First-principles data

| Compound | Space group | Functional | Intraband plasma energy ħω_p [eV] |
|---|---|---|---|
| S4 Sc2 Zr1 | P4/mmm | r2SCAN, from the optical spectrum | 4.93 |
| CaCuZnP2 | P3m1 | r2SCAN+rVV10, from the optical spectrum | 3.46 |